Calculations on CuAlSeTe (I212121) with GGA-PBEsol yield a K0 of 64 GPa.